DFT results

Within hybrid DFT (HSE06), CHfN2Ti6Zr2 [#8] is found to have a cell volume V (24 atoms) of 363.8 Å³ and a volume per atom of 15.16 Å³.

TaW3S2Se6 [Pm] was studied in PBE+D3(BJ), where its conventional cell volume (12 atoms) equals 233.5 Å³.

Within DFT (r2SCAN), CaYCuGa [F-43m] is found to have a conventional cell volume of 356.8 Å³ and a number of atoms in the cell of 16.

Within DFT-PBEsol, LaYO3 [P21/m] is found to have a conventional cell volume (10 atoms) of 145.6 Å³.